{"compound": "MnPd2Sn", "space_group": "Fm-3m, no. 225", "system": "Mössbauer hyperfine parameters of 119Sn", "method": "r²SCAN", "isomer shift against CaSnO3 or SnO2 (Sn) [mm/s]": 1.38, "quadrupole splitting (Sn) [mm/s]": 0.00}
{"compound": "LaIr2SnSb", "space_group": "P4/nmm", "system": "119Sn Mössbauer spectrum", "method": "r²SCAN", "isomer shift against CaSnO3 or SnO2 (Sn) [mm/s]": 1.50, "quadrupole splitting (Sn) [mm/s]": 0.66, "field gradient Vzz (Sn) [×10²¹ V/m²]": -8.01, "field gradient's asymmetry (Sn)": 0.00}